hcp lead (P63/mmc) was studied in DFT-PBE, where its volume of the unit cell equals 63.08 Å³ and its number of atoms in the cell equals 2.
BaPdInAl2 (I4mm) was studied in DFT-HSE06, where its volume of the unit cell (10 atoms) equals 239.8 Å³.
Within PET-OMat-S (machine-learned potential), LiTiIrSn (F-43m) is found to have a volume of the unit cell (Z = 4) of 251.9 Å³.
PtS2 (P-3m1) was studied in SevenNet-0+D3(BJ) (machine-learned potential), where its volume of the unit cell equals 52.29 Å³ and its number of atoms in the cell equals 3.